Calculated properties

| Compound | Symmetry | Theory | Magnetic moment [μB/formula unit] |
|---|---|---|---|
| In3AlAs4 | P-43m | r2SCAN+rVV10 | 0.00 |